Simulation summary

compound, space group, functional, remark, result
orthorhombic BaCaAl4O8, Imm2, HSE06, -, volume of the conventional unit cell 369.0 Å³; number of formula units Z 2; volume per atom 13.18 Å³
orthorhombic SrMgTl, Imm2, r2SCAN, -, volume of the conventional unit cell 367.9 Å³; number of formula units Z 4
hexagonal RbSnBi, P63mc, SevenNet-0 (machine-learned potential), -, volume of the conventional unit cell (Z = 2) 260.6 Å³
La2Co4SiGeN2, Amm2, MACE-MPA-0 (machine-learned potential), -, volume of the conventional unit cell (20 atoms) 279.1 Å³
orthorhombic GeSi5, Imm2, Tersoff (force field), -, volume of the conventional unit cell (Z = 2) 245.2 Å³
cubic SiI4, I-43m, rev-vdW-DF2, doubtful: two programs disagree under rev-vdW-DF2, volume of the conventional unit cell 479.8 Å³; number of atoms in the cell 10; volume per atom 47.98 Å³
TiNbCSi, R3m, PBEsol, -, volume of the conventional unit cell (hexagonal axes) 159.8 Å³; number of atoms in the cell 12; volume per atom 13.31 Å³
half-Heusler LiZnP, -, r2SCAN+rVV10, -, volume of the conventional unit cell 184.1 Å³; number of formula units Z 4; volume per atom 15.34 Å³
PdGa2S4, P42/mnm, r2SCAN+rVV10, -, volume of the conventional unit cell 301.4 Å³; number of formula units Z 2
orthorhombic Y2ZnIn, Amm2, r2SCAN+SOC, -, volume of the conventional unit cell 205.6 Å³; number of atoms in the cell 8
trigonal PbGe6Si, P3m1, MS2, -, volume of the conventional unit cell (Z = 1) 195.9 Å³
orthorhombic CsBeH3, Pmmn, r2SCAN+rVV10, -, volume of the conventional unit cell 168.5 Å³; number of atoms in the cell 10
monoclinic Al3GaN3P, Cm, r2SCAN+D3(BJ)-ATM, -, volume of the conventional unit cell (16 atoms) 203.0 Å³; volume per atom 12.69 Å³
orthorhombic BaZnGa, Imm2, r2SCAN+D3(BJ)+SOC, -, volume of the conventional unit cell (12 atoms) 305.0 Å³; volume per atom 25.42 Å³
tetragonal BaHCl, P4/nmm, RPBE, -, volume of the conventional unit cell 150.3 Å³; number of atoms in the cell 6; volume per atom 25.05 Å³
fcc Ir, Fm-3m, PBEsol, -, volume of the conventional unit cell 56.38 Å³; number of atoms in the cell 4
orthorhombic Al3InPAs2Sb, Amm2, PET-OMat-S (machine-learned potential), -, volume of the conventional unit cell 329.5 Å³; number of formula units Z 2
monoclinic Lu4PAsBi2, P2/m, PBEsol, -, volume of the conventional unit cell 197.1 Å³; number of atoms in the cell 8
trigonal Co2AlSi2, P-3m1, r2SCAN, -, volume of the conventional unit cell 60.17 Å³; number of formula units Z 1
Sc2Ti2BiSb, I4mm, SevenNet-l3i5 (machine-learned potential), -, volume of the conventional unit cell 260.9 Å³; number of atoms in the cell 12
triclinic C3H6N8, P-1, PET-OMAD-S+D3(BJ) (machine-learned potential), -, volume of the conventional unit cell (34 atoms) 279.1 Å³
Sb2AsS2, C2/m, HSE06+D3(BJ), -, volume of the conventional unit cell (Z = 4) 449.9 Å³
hexagonal KBeAs, P-6m2, MACE-MPA-0 (machine-learned potential), -, volume of the conventional unit cell (3 atoms) 70.44 Å³
monoclinic CaCdCl4, C2/m, PBE+D3, -, volume of the conventional unit cell (Z = 2) 317.0 Å³
tetragonal LiAlSe2, I-42d, r2SCAN+rVV10, -, volume of the conventional unit cell (Z = 4) 365.9 Å³; volume per atom 22.87 Å³
monoclinic Mn2MoO6, C2/m, r2SCAN+U, -, volume of the conventional unit cell 215.1 Å³; number of atoms in the cell 18
Hf2Zn3Al3, Pmmm, PET-MAD-S 1.6 (machine-learned potential), -, volume of the conventional unit cell (8 atoms) 129.3 Å³
Cd3ZnSn4As8, P-4, rev-vdW-DF2, -, volume of the conventional unit cell (16 atoms) 448.0 Å³
triclinic Fe9F31, P1, r2SCAN+U, -, volume of the conventional unit cell (40 atoms) 527.6 Å³
tetragonal Ba2AgWO6, I4/m, r2SCAN, -, volume of the conventional unit cell (20 atoms) 291.2 Å³
monoclinic Fe3CoPt2, C2/m, PBEsol, -, volume of the conventional unit cell 151.0 Å³; number of formula units Z 2; volume per atom 12.58 Å³
monoclinic ordered RuGe0.5Si0.5, P21, PET-OMAD-S (machine-learned potential), -, volume of the conventional unit cell 107.7 Å³; number of atoms in the cell 8